DFT results

Formula; Space group; Method; Result
TiPdIn; P6̄2m; MACE-MPA-0 (machine-learned potential); "unit cell volume 159.4 Å³; number of atoms in the cell 9"
NbMo; Cmmm; r2SCAN; "unit cell volume 66.67 Å³; number of atoms in the cell 4"
Nb₃Sb; Pm3̄n; AM05; "unit cell volume 142.8 Å³; number of formula units Z 2"
Al₂TeSe₄; I4/m; PET-OMat-S (machine-learned potential); unit cell volume (14 atoms) 399.9 Å³